Calculated properties

Within r²SCAN, RbBe4As2P (C2/m) is found to have a cell volume V of 277.2 Å³ and a number of formula units Z of 2.

Si7Ge (P-43m, no. 215) was studied in PET-OMat-S (machine-learned potential), where its cell volume V equals 166.1 Å³, its number of formula units Z equals 1 and its volume per atom equals 20.77 Å³.

Within AFQMC, RbCaH3 (Pm-3m, no. 221) is found to have a cell volume V (Z = 1) of 90.87 Å³.

portlandite (Ca(OH)2) was studied in LAK, where its cell volume V (5 atoms) equals 54.00 Å³.

Within r²SCAN+rVV10, InGa3Te4 (P21/c) is found to have a cell volume V of 1016 Å³, a number of atoms in the cell of 32 and a volume per atom of 31.74 Å³.

Within SevenNet-l3i5 (machine-learned potential), K2TaNbSe6 (P4/mmm, no. 123) is found to have a cell volume V of 275.8 Å³, a number of atoms in the cell of 10 and a volume per atom of 27.58 Å³.

Within r²SCAN, ScPd2Ge (Fm-3m, no. 225) is found to have a cell volume V (Z = 4) of 255.8 Å³.

Within r²SCAN+D3(BJ), InBiS3 (C2/m, no. 12) is found to have a cell volume V (20 atoms) of 502.8 Å³.

Within PBE, anatase-type SnO2 (I41/amd, no. 141) is found to have a cell volume V (Z = 4) of 170.7 Å³.

ZrCu2Si2 (Fmmm, no. 69) was studied in r²SCAN+SOC, where its cell volume V (20 atoms) equals 284.9 Å³ and its volume per atom equals 14.25 Å³.

KTlFe2Cl8 (C2/m, no. 12) was studied in r²SCAN+U+rVV10, where its cell volume V equals 721.4 Å³ and its number of formula units Z equals 2.

Within r²SCAN, FeNi2Pt (P4/mmm, no. 123) is found to have a cell volume V (Z = 1) of 49.04 Å³.

AgBC4P4 (P-43m, no. 215) was studied in r²SCAN, where its cell volume V (Z = 1) equals 272.6 Å³ and its volume per atom equals 27.26 Å³.

Mn3Fe (Pmmm, no. 47) was studied in r²SCAN, where its cell volume V (Z = 1) equals 52.92 Å³.

Within r²SCAN, SnTaO3F (Pna21, no. 33) is found to have a cell volume V of 342.2 Å³, a number of atoms in the cell of 24 and a volume per atom of 14.26 Å³.

Within PET-MAD-S 1.6 (machine-learned potential), Mg2In3 (R-3m, no. 166) is found to have a cell volume V (hexagonal axes, 15 atoms) of 351.3 Å³.

MnPt5As (P4/mmm, no. 123) was studied in r²SCAN, where its cell volume V equals 110.7 Å³ and its number of atoms in the cell equals 7.

Within r²SCAN, Ta2MoO6 (P42/mnm, no. 136) is found to have a cell volume V of 211.7 Å³ and a number of formula units Z of 2.

LiSr2TiN3 (P4/nmm, no. 129) was studied in r²SCAN, where its cell volume V (Z = 2) equals 204.0 Å³.

BaPbI (R-3m, no. 166) was studied in r²SCAN+rVV10, where its cell volume V (hexagonal axes, 18 atoms) equals 781.8 Å³ and its volume per atom equals 43.43 Å³.

PbFCl-type SrClF was studied in r²SCAN+rVV10, where its cell volume V (Z = 2) equals 116.6 Å³ and its volume per atom equals 19.43 Å³.

CsAsO2 (Pbcm, no. 57) was studied in r²SCAN, where its cell volume V (Z = 4) equals 363.5 Å³.

Within r²SCAN+rVV10, KCuIF (P3m1) is found to have a cell volume V (4 atoms) of 95.36 Å³.

Ni3PdGe2Si2 (Pm, no. 6) was studied in RPBE, where its cell volume V equals 113.2 Å³ and its number of formula units Z equals 1.

Within PBEsol, SrCd2O3 (Cmmm, no. 65) is found to have a cell volume V of 192.7 Å³, a number of formula units Z of 2 and a volume per atom of 16.06 Å³.

Within PBEsol, hcp Cd (P63/mmc, no. 194) is found to have a cell volume V (2 atoms) of 41.58 Å³ and a volume per atom of 20.79 Å³.

Within r²SCAN, β-CuCNS (R3m, no. 160) is found to have a cell volume V (hexagonal axes, 12 atoms) of 203.3 Å³.

Within r²SCAN+D3(BJ)+SOC, TaNb2C2 (R-3m, no. 166) is found to have a cell volume V (hexagonal axes) of 191.0 Å³ and a number of atoms in the cell of 15.

Sn5S4Se (R-3m, no. 166) was studied in N12, where its cell volume V (hexagonal axes) equals 734.8 Å³, its number of formula units Z equals 3 and its volume per atom equals 24.49 Å³.

Zr2C (P-3m1) was studied in r²SCAN, where its cell volume V (3 atoms) equals 52.37 Å³.

scheelite HoVO4 was studied in PBEsol, where its cell volume V (Z = 4) equals 275.0 Å³.

Within r²SCAN, W3Te4 (P63/m, no. 176) is found to have a cell volume V of 342.6 Å³, a number of atoms in the cell of 14 and a volume per atom of 24.47 Å³.